DFT results

| Formula | Space group | Case | Method | Ir isomer shift relative to Ir metal [mm/s] |
|---|---|---|---|---|
| La2IrAgGa | P21/m | 193Ir Mössbauer spectrum | r²SCAN | 1.98 |
| RuIr3 | Pm-3m | Mössbauer hyperfine parameters of 193Ir | r²SCAN | 0.42 |
| Y2Ir2Zn3 | C2/m | Mössbauer hyperfine parameters of 193Ir | r²SCAN | 1.08 |
| LaRhIr2Ga4 | R-3m | Mössbauer hyperfine parameters of 193Ir | r²SCAN | -0.29 |
| IrNb4Se10 | P-1 | Mössbauer hyperfine parameters of 193Ir | r²SCAN+rVV10 | -1.15 |
| WMnCoIr | Pmmm | Mössbauer hyperfine parameters of 193Ir | r²SCAN | 1.41 |
| CaIrZn11 | C2/m | Mössbauer hyperfine parameters of 193Ir | r²SCAN | -0.46 |